{"formula": "SiGe3S8", "sg": "I-42m", "xc": "HSE06+D3(BJ)", "cell volume V [Å³]": 506.1, "number of formula units Z": 2, "volume per atom [Å³]": 21.09}